Task: estimate the r²SCAN+U result for BeFeGe2O6 [C2/c, no. 15].
Answer: field gradient Vzz (Be) -0.25 ×10²¹ V/m², field gradient's asymmetry (Be) 0.79, quadrupole coupling size (Be) 0.323 MHz, highest NQR line (Be) 0.177 MHz, field gradient Vzz (Fe) -13.4 ×10²¹ V/m² and field gradient's asymmetry (Fe) 0.93

Q: What does DFT-r2SCAN give for Hf2GaN [R-3m]?
A: The field gradient Vzz (Hf) is 5.73 ×10²¹ V/m², the field gradient's asymmetry (Hf) is 0.00, the quadrupole coupling size (Hf) is 467 MHz, the highest NQR line (Hf) is 100 MHz, the field gradient Vzz (Ga) is -16.3 ×10²¹ V/m² and the field gradient's asymmetry (Ga) is 0.00.

Q: What does r²SCAN+rVV10 give for silver zinc iodide (Ag2ZnI4) [Pmn21, no. 31]?
A: The field gradient Vzz (Ag) is -2.04 ×10²¹ V/m², the field gradient's asymmetry (Ag) is 0.30, the field gradient Vzz (Zn) is 0.59 ×10²¹ V/m², the field gradient's asymmetry (Zn) is 0.44, the quadrupole coupling size (Zn) is 1.73 MHz and the highest NQR line (Zn) is 0.501 MHz.

Task: estimate the DFT-r2SCAN result for Li2Al(CO3)(PO4) [P21/m, no. 11].
Answer: field gradient Vzz (Li) 0.121 ×10²¹ V/m², field gradient's asymmetry (Li) 0.85, quadrupole coupling size (Li) 0.117 MHz, highest NQR line (Li) 0.065 MHz, field gradient Vzz (Al) -0.74 ×10²¹ V/m² and field gradient's asymmetry (Al) 0.19

Q: What does DFT-r2SCAN give for BeCdSi2As4 [I-4, no. 82]?
A: The field gradient Vzz (Be) is 0.124 ×10²¹ V/m², the field gradient's asymmetry (Be) is 0.00, the quadrupole coupling size (Be) is 0.158 MHz, the highest NQR line (Be) is 0.079 MHz, the field gradient Vzz (Cd) is 0.46 ×10²¹ V/m² and the field gradient's asymmetry (Cd) is 0.00.

Task: estimate the DFT-r2SCAN result for the Mg-Ag-Zn compound Mg2AgZn3 [R-3m, no. 166].
Answer: field gradient Vzz (Mg) 0.22 ×10²¹ V/m², field gradient's asymmetry (Mg) 0.00, quadrupole coupling size (Mg) 1.04 MHz, highest NQR line (Mg) 0.312 MHz, field gradient Vzz (Ag) -3.81 ×10²¹ V/m² and field gradient's asymmetry (Ag) 0.00

Task: estimate the DFT-r2SCAN result for scandium aluminum oxide (Sc3AlO6) [Cmc21, no. 36].
Answer: field gradient Vzz (Al) -1.79 ×10²¹ V/m², field gradient's asymmetry (Al) 0.34, quadrupole coupling size (Al) 6.34 MHz and highest NQR line (Al) 1.86 MHz

Task: estimate the DFT-r2SCAN result for DyAlO3 perovskite.
Answer: field gradient Vzz (Al) 0.36 ×10²¹ V/m², field gradient's asymmetry (Al) 0.48, quadrupole coupling size (Al) 1.27 MHz and highest NQR line (Al) 0.366 MHz

Task: estimate the DFT-r2SCAN result for gadolinium copper antimonide (Gd3Cu3Sb4) [I-43d, no. 220].
Answer: field gradient Vzz (Gd) 6.71 ×10²¹ V/m², field gradient's asymmetry (Gd) 0.01, quadrupole coupling size (Gd) 206 MHz, highest NQR line (Gd) 103 MHz, field gradient Vzz (Cu) 0.147 ×10²¹ V/m² and field gradient's asymmetry (Cu) 0.25

Task: estimate the DFT-r2SCAN result for Ca3Pd2Au9 [Immm].
Answer: field gradient Vzz (Pd) -3.26 ×10²¹ V/m², field gradient's asymmetry (Pd) 0.77, quadrupole coupling size (Pd) 52.0 MHz and highest NQR line (Pd) 14.3 MHz

Task: estimate the DFT-r2SCAN result for calcium rhodium germanide (Ca3Rh4Ge4) [I-43m, no. 217].
Answer: field gradient Vzz (Ge) -12.3 ×10²¹ V/m², field gradient's asymmetry (Ge) 0.00, quadrupole coupling size (Ge) 58.3 MHz and highest NQR line (Ge) 9.72 MHz

Q: What does DFT-r2SCAN give for the La-Pt compound La2Pt3 [Immm, no. 71]?
A: The field gradient Vzz (La) is -8.57 ×10²¹ V/m², the field gradient's asymmetry (La) is 0.89, the quadrupole coupling size (La) is 42.7 MHz and the highest NQR line (La) is 8.37 MHz.